According to r2SCAN, an interstitial He atom in CSiY₃ (space group #63) has a change in the cell's net magnetic moment due to a single helium interstitial of -0.19 μ_B.